Computed values

Pt₃Ta [P2₁/m, no. 11]
functional: RPBE
formation energy from the elements: -0.71 eV per atom

PdMo [Pmma, no. 51]
functional: MEAM (force field)
remark: doubtful: it relaxed to a cell whose proportions differ from the given one's by over 8%
mean atomic volume: 15.0 Å3/atom

Fe3S [I-4], (100) surface, ending in Fe over S and Fe
functional: r²SCAN
tensile surface stress τ averaged over in-plane directions: 1.2 N/m

Zn₂MgS₃ [P3m1, no. 156], +1% biaxial strain in the (0001) plane
functional: PET-OMat-S (machine-learned potential)
E_strained − E_unstrained: 1.665 meV/atom
mean biaxial stress (tension positive): 1.244 GPa

BiSbTeSe₂ [R3m, no. 160]
functional: r2SCAN+rVV10 and r2SCAN
remark: signs depend on the cell's orientation
piezoelectric coefficient e15: 0.40 C/m²
piezoelectric coefficient e22: -0.22 C/m²
piezoelectric coefficient e31: 0.17 C/m²
piezoelectric coefficient e33: 0.64 C/m²

Al₃GaMg [P2₁/m, no. 11]
functional: r²SCAN
width of the hyperbolic region: 0.00 eV
mean ε2 over 800–2500 nm (interband only, no Drude term): 92

Sn₃Zn₂Ba₃ [Cmcm, no. 63]
functional: r²SCAN
mean atoms-in-molecules (AIM) charge on Ba: 1.22 e
mean atoms-in-molecules (AIM) charge on Zn: -0.30 e
mean atoms-in-molecules (AIM) charge on Sn: -1.03 e

RuGd₂O₆ [C2/c, no. 15]
functional: r²SCAN
elastic tensor component C44: 49.9 GPa
elastic tensor component C55: 58.1 GPa
elastic tensor component C66: 34.6 GPa
elastic tensor component C15: 7.6 GPa
elastic tensor component C25: 5.6 GPa
elastic tensor component C35: 15.1 GPa

ZnPt₂ScCa [I4̄m2, no. 119]
functional: r²SCAN
reflectance trough wavelength: 580 nm
reflectivity at the bottom of the spectral dip: 37 %

NiZr₃O(021) [Cmcm, no. 63], terminated by Ni over Zr
functional: r²SCAN
vacuum work function: 3.69 eV

KAs4O6Cl [P6/mmm]
functional: r2SCAN+rVV10
ΔE_hull: 0.0 meV/atom
cohesive energy per atom: 4.11 eV per atom
mass per unit volume: 3.76 g/cm³

Sn₄TaTi [I4/mcm, no. 140]
functional: r²SCAN
mean ε2 over 800–2500 nm (interband only, no Drude term): 37